Formula  Space group  Theory  Unit cell volume [Å³]  Number of atoms in the cell  Volume per atom [Å³]
C10H20O6  P21  r²SCAN+rVV10  571.0  72  7.930